Computed values

Task: estimate the r2SCAN with spin–orbit coupling result for holes in Al4C2SeS in I-4.
Answer: highest power factor over relaxation time (with a coefficient of at least 100 microvolt per K, 300 K) 25 ×10¹⁰ W/(m K² s)

Task: estimate the DFT-HSE06 result for electrons in NdCdGa in P-62m.
Answer: highest power factor over relaxation time (300 K) 1.3 ×10¹⁰ W/(m K² s), highest power factor over relaxation time (600 K) 6.0 ×10¹⁰ W/(m K² s) and highest power factor over relaxation time (900 K) 12 ×10¹⁰ W/(m K² s)

Q: What does HSE06 with spin–orbit coupling give for holes in AgInTe2 in P-4m2?
A: The highest power factor over relaxation time (with a coefficient of at least 100 microvolt per K, 300 K) is 4.8 ×10¹⁰ W/(m K² s), the highest power factor over relaxation time (with a coefficient of at least 100 microvolt per K, 600 K) is 16 ×10¹⁰ W/(m K² s) and the highest power factor over relaxation time (with a coefficient of at least 100 microvolt per K, 900 K) is 36 ×10¹⁰ W/(m K² s).

Task: estimate the HSE06 with spin–orbit coupling result for electron transport in Ca2MgBi2 in Cmc2_1, no. 36.
Answer: highest power factor over relaxation time (300 K) 4.0 ×10¹⁰ W/(m K² s)

Task: estimate the HSE06 with spin–orbit coupling result for p-type conduction in alpha-GaPO4 (remark: The holes are so heavy that they may hop rather than move in bands, which the calculation assumes).
Answer: highest power factor over relaxation time (300 K) 12 ×10¹⁰ W/(m K² s), highest power factor over relaxation time (600 K) 11 ×10¹⁰ W/(m K² s) and highest power factor over relaxation time (900 K) 11 ×10¹⁰ W/(m K² s)

Task: estimate the HSE06 with spin–orbit coupling result for electrons in SnS in Cmcm.
Answer: highest power factor over relaxation time (300 K) 6.2 ×10¹⁰ W/(m K² s), highest power factor over relaxation time (600 K) 23 ×10¹⁰ W/(m K² s) and highest power factor over relaxation time (900 K) 49 ×10¹⁰ W/(m K² s)

Task: estimate the HSE06 with spin–orbit coupling result for p-type conduction in SrMgSi in Pnma, no. 62.
Answer: highest power factor over relaxation time (with a coefficient of at least 100 microvolt per K, 300 K) 7.0 ×10¹⁰ W/(m K² s)

Q: What does HSE06 with spin–orbit coupling give for electron transport in CuGa2AsSe2 in I-4m2, no. 119?
A: The highest power factor over relaxation time (with a coefficient of at least 100 microvolt per K, 600 K) is 3.2 ×10¹⁰ W/(m K² s).

Task: estimate the HSE06 with spin–orbit coupling result for p-type conduction in LaAgSeS in R-3m, no. 166.
Answer: highest power factor over relaxation time (300 K) 11 ×10¹⁰ W/(m K² s), highest power factor over relaxation time (600 K) 30 ×10¹⁰ W/(m K² s) and highest power factor over relaxation time (900 K) 49 ×10¹⁰ W/(m K² s)

Task: estimate the HSE06 with spin–orbit coupling result for electron transport in wurtz-stannite Cu2HgSiS4.
Answer: highest power factor over relaxation time (with a coefficient of at least 100 microvolt per K, 600 K) 5.5 ×10¹⁰ W/(m K² s) and highest power factor over relaxation time (with a coefficient of at least 100 microvolt per K, 900 K) 12 ×10¹⁰ W/(m K² s)

Task: estimate the r2SCAN with spin–orbit coupling result for electron transport in Rb2PO3F in Pnma, no. 62.
Answer: highest power factor over relaxation time (300 K) 2.9 ×10¹⁰ W/(m K² s), highest power factor over relaxation time (600 K) 8.1 ×10¹⁰ W/(m K² s) and highest power factor over relaxation time (900 K) 15 ×10¹⁰ W/(m K² s)

Task: estimate the r2SCAN with spin–orbit coupling result for holes in BeSnP2 in I-42d.
Answer: highest power factor over relaxation time (300 K) 12 ×10¹⁰ W/(m K² s), highest power factor over relaxation time (600 K) 38 ×10¹⁰ W/(m K² s) and highest power factor over relaxation time (900 K) 70 ×10¹⁰ W/(m K² s)

Q: What does r2SCAN with spin–orbit coupling give for p-type conduction in BiGaS3 in Ama2, no. 40?
A: The highest power factor over relaxation time (300 K) is 14 ×10¹⁰ W/(m K² s), the highest power factor over relaxation time (600 K) is 26 ×10¹⁰ W/(m K² s) and the highest power factor over relaxation time (900 K) is 36 ×10¹⁰ W/(m K² s).

Task: estimate the HSE06 with spin–orbit coupling result for electrons in Sr2MgSb2 in Cmc21.
Answer: highest power factor over relaxation time (with a coefficient of at least 100 microvolt per K, 600 K) 9.5 ×10¹⁰ W/(m K² s) and highest power factor over relaxation time (with a coefficient of at least 100 microvolt per K, 900 K) 19 ×10¹⁰ W/(m K² s)

Task: estimate the r2SCAN with spin–orbit coupling result for electrons in Rb2BeF4 in Pnma.
Answer: highest power factor over relaxation time (600 K) 8.3 ×10¹⁰ W/(m K² s) and highest power factor over relaxation time (900 K) 15 ×10¹⁰ W/(m K² s)

Q: What does r2SCAN with spin–orbit coupling give for p-type conduction in CsMgI3 in P6_3/mmc, no. 194?
A: The highest power factor over relaxation time (300 K) is 9.9 ×10¹⁰ W/(m K² s), the highest power factor over relaxation time (600 K) is 27 ×10¹⁰ W/(m K² s) and the highest power factor over relaxation time (900 K) is 35 ×10¹⁰ W/(m K² s).